[DFT-PBEsol] NiAs-type VP, face: (0 0 1): weighted surface energy γ̄ (Wulff shape) = 2.09 J/m^2, largest {hkl} Wulff area fraction = 47 %, flatness of the minimum-surface-energy crystal shape = 1, elongation of the equilibrium morphology = 1.31, Wulff shape sphericity Ψ = 0.93, E_f of a 5 nm nanoparticle = -0.709 eV per atom
[DFT-r2SCAN] Si3N4 (space group C2/m): weighted surface energy γ̄ (Wulff shape) = 1.69 J/m^2, largest {hkl} Wulff area fraction = 36 %, flatness of the minimum-surface-energy crystal shape = 1.13, elongation of the equilibrium morphology = 1.6, Wulff shape sphericity Ψ = 0.84, E_f of a 5 nm nanoparticle = -0.987 eV per atom; vs measured: Si3N4 (phase not stated): mean surface energy 1.8 J/m² (clean powder surface)